formula  symmetry  method  remark  result
PaDyO₄  No. 123  DFT-r2SCAN  4f moments left out  net moment 0.00 μB/formula unit
Cu₂AcPbF₈  No. 82  r2SCAN+U  -  net magnetic moment per formula unit 1.00 μB
BeHgTe₂  No. 122  HSEsol  -  net magnetic moment per formula unit 0.00 μB
Li3UN3  I4mm  DFT-HSE06  -  total spin moment 0.00 μB per formula unit
ZrZnN  No. 156  DFT-r2SCAN  -  net moment 0.00 μB per formula unit
Ni4Cu3  R3  DFT (LDA)  another spin order may be lower  net magnetic moment per formula unit 1.24 μB
Na₂KSb  No. 225  DFT-r2SCAN  -  magnetic moment 0.00 μB per formula unit
Sn₂Co₄MnTi  No. 129  DFT (LDA)  another spin order may be lower  total magnetic moment 6.82 μB/formula unit
UNaKCsCl₆  No. 216  DFT-PBEsol  another spin order may be lower  net moment per formula unit 3.0 μB
CuFeSb₂Te₂  No. 26  DFT-PBEsol  not the ground state  net magnetic moment 2.53 μB per formula unit
Ti₄Rb₂O₉  No. 12  DFT-r2SCAN  -  total spin moment 0.00 μB/formula unit
Ni3AgN  Pm-3m  LDA (VWN)  -  total spin moment 0.00 μB/formula unit
spinel-type AlFe₂O₄  -  DFT-r2SCAN  -  magnetic moment 9.00 μB per formula unit
FeCuCl₄  No. 65  DFT-HSE06  another spin order may be lower  net moment 5.00 μB/formula unit
CrCsSO₆  No. 149  DFT-HSE06  another spin order may be lower  magnetic moment 1.00 μB per formula unit
SnI2F2  P2/c  r2SCAN+rVV10  -  magnetic moment 0.00 μB/formula unit
InMn₂Ge  No. 123  WC  another spin order may be lower  total magnetic moment 3.74 μB/formula unit
OsP₃  No. 14  DFT-r2SCAN  -  net moment 0.00 μB per formula unit
AlGaPt  No. 166  DFT-r2SCAN  -  net moment per formula unit 0.00 μB
GeSi₅N₈  No. 6  DFT-r2SCAN  -  net moment 0.00 μB per formula unit
RbInO2  R-3m  DFT-r2SCAN  -  net moment 0.00 μB/formula unit
MoWN₄H₄  No. 187  r2SCAN+rVV10  -  net moment 0.00 μB per formula unit
V₈Hf₃BaO₂₄  No. 2  DFT-HSE06  the magnetic order is undecided  net moment 6.00 μB/formula unit
olivine NiMgSiO₄  -  r2SCAN+U  -  net moment 0.00 μB/formula unit
Cu₇LaO₁₂  No. 204  r2SCAN+U  -  magnetic moment 0.00 μB per formula unit
Sn₂In₂Sb₃  No. 166  rev-vdW-DF2  -  magnetic moment per formula unit 0.00 μB
CoRb₂I₄  No. 11  DFT-r2SCAN  -  total magnetic moment per formula unit 0.00 μB
FeSnP₂O₈  No. 11  r2SCAN+U  -  net magnetic moment 0.00 μB/formula unit
Tm5H4F11  P-3m1  DFT-r2SCAN  4f moments left out  net magnetic moment 0.00 μB per formula unit
K3MnTe4Br  I4/mcm  DFT-PBE  -  net moment 0.00 μB/formula unit
CoZn2As  P42/mnm  DFT-r2SCAN  -  magnetic moment per formula unit 0.98 μB
NiCoV₂Si₂  No. 115  DFT-PBEsol  doubtful  total spin moment 0.33 μB/formula unit